Simulation summary

## Zr8La (space group No. 139)
DFT (r2SCAN) results
optical absorption per unit volume of a small spherical particle in water between 400 and 700 nm: 14 μm²/μm³
optical absorption per unit volume of a small spherical particle in water between 700 and 1350 nm: 4.0 μm²/μm³

## CaNiSn (space group Pnma)
DFT (r2SCAN) results
optical absorption per unit volume of a small spherical particle in water between 400 and 700 nm: 22 μm²/μm³
optical absorption per unit volume of a small spherical particle in water between 700 and 1350 nm: 8.7 μm²/μm³

## PtRuTi (space group No. 8)
DFT (r2SCAN) results
optical absorption per unit volume of a small spherical particle in water between 400 and 700 nm: 7.4 μm²/μm³
optical absorption per unit volume of a small spherical particle in water between 700 and 1350 nm: 3.1 μm²/μm³

## Nb5Sr5O17 (space group No. 58)
DFT (r2SCAN) results
optical absorption per unit volume of a small spherical particle in water between 400 and 700 nm: 0.15 μm²/μm³
optical absorption per unit volume of a small spherical particle in water between 700 and 1350 nm: 3.5 μm²/μm³

## Zn3Pd2Ni2 (space group No. 166)
DFT (r2SCAN) results
optical absorption per unit volume of a small spherical particle in water between 400 and 700 nm: 21 μm²/μm³
optical absorption per unit volume of a small spherical particle in water between 700 and 1350 nm: 5.2 μm²/μm³

## AlGa4IrSc (space group No. 123)
DFT (r2SCAN) results
optical absorption per unit volume of a small spherical particle in water between 400 and 700 nm: 16 μm²/μm³
optical absorption per unit volume of a small spherical particle in water between 700 and 1350 nm: 5.1 μm²/μm³

## Mg2Bi (space group I4/mmm)
DFT (r2SCAN) results
optical absorption per unit volume of a small spherical particle in water between 400 and 700 nm: 11 μm²/μm³
optical absorption per unit volume of a small spherical particle in water between 700 and 1350 nm: 3.0 μm²/μm³

## IrRuSrGe2 (space group No. 119)
DFT (r2SCAN) results
optical absorption per unit volume of a small spherical particle in water between 400 and 700 nm: 15 μm²/μm³
optical absorption per unit volume of a small spherical particle in water between 700 and 1350 nm: 7.1 μm²/μm³

## Al3Cu2NiZr2Y (space group No. 38)
DFT (r2SCAN) results
optical absorption per unit volume of a small spherical particle in water between 400 and 700 nm: 16 μm²/μm³
optical absorption per unit volume of a small spherical particle in water between 700 and 1350 nm: 5.7 μm²/μm³

## Ni3Pt4Al (space group I4/mmm)
DFT (r2SCAN) results
optical absorption per unit volume of a small spherical particle in water between 400 and 700 nm: 14 μm²/μm³
optical absorption per unit volume of a small spherical particle in water between 700 and 1350 nm: 3.8 μm²/μm³

## Al3Pd2Ni (space group No. 123)
DFT (r2SCAN) results
optical absorption per unit volume of a small spherical particle in water between 400 and 700 nm: 28 μm²/μm³
optical absorption per unit volume of a small spherical particle in water between 700 and 1350 nm: 3.6 μm²/μm³

## ordered YSb0.5P0.5 (space group No. 166)
r2SCAN+rVV10 results
optical absorption per unit volume of a small spherical particle in water between 400 and 700 nm: 11 μm²/μm³
optical absorption per unit volume of a small spherical particle in water between 700 and 1350 nm: 5.8 μm²/μm³

## RhPt3Se8 (space group No. 166)
r2SCAN+rVV10 results
optical absorption per unit volume of a small spherical particle in water between 400 and 700 nm: 12 μm²/μm³
optical absorption per unit volume of a small spherical particle in water between 700 and 1350 nm: 4.1 μm²/μm³

## In2Ag10Ba (space group No. 69)
DFT (r2SCAN) results
optical absorption per unit volume of a small spherical particle in water between 400 and 700 nm: 23 μm²/μm³
optical absorption per unit volume of a small spherical particle in water between 700 and 1350 nm: 2.5 μm²/μm³

## VMo2Al (space group P42/mmc)
DFT (r2SCAN) results
optical absorption per unit volume of a small spherical particle in water between 400 and 700 nm: 9.5 μm²/μm³
optical absorption per unit volume of a small spherical particle in water between 700 and 1350 nm: 3.4 μm²/μm³

## Cu2Ga2Al (space group Pmmn)
DFT (r2SCAN) results
optical absorption per unit volume of a small spherical particle in water between 400 and 700 nm: 8.5 μm²/μm³
optical absorption per unit volume of a small spherical particle in water between 700 and 1350 nm: 3.5 μm²/μm³